First-principles data

Compound & System & Theory & Smallest direct quasiparticle gap from G0W0 on top of r2SCAN [eV] & G₀W₀/r²SCAN gap difference E_g(direct) − E_g(fundamental) [eV] \\
\hline
chalcopyrite MgGeAs2 & start: r²SCAN & G0W0 from r2SCAN & 1.70 & 0.00 \\